| crystal | symmetry | method | remark | result |
|---|---|---|---|---|
| Sc2C | Pnnm | MACE-MPA-0 (machine-learned potential) | doubtful | volume of the conventional unit cell (6 atoms) 100.8 Å³ |
| Ni<sub>4</sub>CeSi | Cmmm, No. 65 | DFT-r2SCAN | - | unit cell volume (Z = 2) 162.2 Å³ |
| LaNi | Cmcm | DFT-r2SCAN | - | cell volume 181.9 Å³; number of atoms in the cell 8 |
| Zn4Se3Te | Pmm2 | r2SCAN+rVV10 | - | unit cell volume 189.5 Å³; number of formula units Z 1 |
| YScS2 | R3m | DFT-r2SCAN | - | volume of the conventional unit cell (hexagonal axes) 235.7 Å³; number of atoms in the cell 12 |
| Sr<sub>2</sub>Cs<sub>6</sub>Si<sub>2</sub>S<sub>8</sub>IBr | P2<sub>1</sub>, No. 4 | DFT-r2SCAN | - | cell volume (40 atoms) 1394 Å³ |
| D022 Al<sub>3</sub>Mo | - | DFT-r2SCAN | - | volume of the conventional unit cell (Z = 2) 119.0 Å³ |
| AlInS3 | R3m | rev-vdW-DF2 | - | unit-cell volume (hexagonal axes, 15 atoms) 324.6 Å³; volume per atom 21.64 Å³ |
| NiCu<sub>2</sub>O<sub>3</sub> | Pmmn, No. 59 | MACE-MPA-0 (machine-learned potential) | not the ground state | cell volume V 122.0 Å³; number of formula units Z 2 |
| Mg2ZnAs2 | P3m1 | DFT-r2SCAN | - | unit-cell volume (5 atoms) 99.80 Å³ |
| MnP-type NiSi | - | DFT-PBE | - | cell volume 97.77 Å³; number of atoms in the cell 8 |
| rhombohedral Sb | R-3m | PET-MAD-S 1.6 (machine-learned potential) | - | cell volume V (hexagonal axes) 190.1 Å³; number of atoms in the cell 6 |